First-principles data

Compound & Space group & Method & Remark & Result \\
\hline
Ti-Mo-Ni compound Ti5MoNi4 & P4/mmm & r2SCAN & - & energy above the ground-state hull 54 meV per atom; crystal binding energy relative to isolated atoms 5.06 eV atom⁻¹; DOS at EF 0.90 per eV per atom; γ_bare 21.1 mJ/(mol K²); D_calc 6.82 g/cm3 \\
non-crystalline SiS (atomic ratio Si:S = 29:71) & - & r2SCAN+rVV10 & a learned potential made the glass & vibrational entropy S_vib at room temperature 3.19 k_B per atom; zero-point vibrational energy (ZPVE) 54.7 meV per atom \\
cesium gallium selenide Cs4Ga2Se5 & P-1 & r2SCAN+rVV10 & - & S_vib at 50 K 124 J/(mol K); S_vib at 100 K 255 J/(mol K); S_vib at 200 K 421 J/(mol K); S_vib at 298 K 526 J/(mol K); S_vib at 600 K 714 J/(mol K); S_vib at 1000 K 854 J/(mol K) \\
O6RuSbZn & P42nm & r2SCAN & - & S_vib at 50 K 7.2 J/(mol K); S_vib at 100 K 34.2 J/(mol K); S_vib at 200 K 99.9 J/(mol K); S_vib at 298 K 159.3 J/(mol K); S_vib at 600 K 292.5 J/(mol K); S_vib at 1000 K 401.4 J/(mol K) \\
Hf-Ni compound HfNi7 & P-6m2 & PBEsol+DMFT & - & electronic specific heat coefficient 65.680 mJ/(mol K²) \\
iodide sodalite (Al3INa4O12Si3) & - & r2SCAN & - & S_vib at 50 K 46 J/(mol K); S_vib at 100 K 133 J/(mol K); S_vib at 200 K 304 J/(mol K); S_vib at 298 K 446 J/(mol K); S_vib at 600 K 766 J/(mol K); S_vib at 1000 K 1035 J/(mol K) \\
MgZnSn2As4 & I-4 & r2SCAN+rVV10 & - & Cv (T = 50 K) 64.0 J/(mol K); Cv (T = 100 K) 125.6 J/(mol K); Cv (T = 200 K) 173.6 J/(mol K); Cv (T = 298 K) 187.2 J/(mol K); Cv (T = 600 K) 196.0 J/(mol K); Cv (T = 1000 K) 198.4 J/(mol K) \\
Mn-Al compound Mn2Al9 & P21/c & r2SCAN & - & energy above the ground-state hull 97 meV per atom; crystal binding energy relative to isolated atoms 3.60 eV atom⁻¹; DOS at EF 0.44 per eV per atom; γ_bare 11.4 mJ/(mol K²); D_calc 3.46 g/cm3 \\
Y-Co-Sn compound Y12Co6Sn & Im-3 & r2SCAN & - & energy above the ground-state hull 13 meV per atom; crystal binding energy relative to isolated atoms 4.46 eV atom⁻¹; DOS at EF 0.53 per eV per atom; γ_bare 23.9 mJ/(mol K²); D_calc 5.55 g/cm3; formation energy per atom including spin-orbit coupling -0.192 eV atom⁻¹ \\
Fr2Ti2O5 & C2/m & r2SCAN+U & - & S_vib at 50 K 40.5 J/(mol K); S_vib at 100 K 93.6 J/(mol K); S_vib at 200 K 180.0 J/(mol K); S_vib at 298 K 246.6 J/(mol K); S_vib at 600 K 384.3 J/(mol K); S_vib at 1000 K 494.1 J/(mol K) \\
hafnium tantalum oxide Hf2Ta2O9 & P2/m & r2SCAN, harmonic, at constant volume & - & harmonic vibrational heat capacity at 298 K calculated with r2SCAN 246 J/(mol K) \\
Ir2B3 & P63/mmc & PBEsol & - & lowest q = 0 optical phonon frequency ν_opt (minus sign if imaginary) 76.20 cm-1; Cp at room temperature 92.45 J/(mol K) \\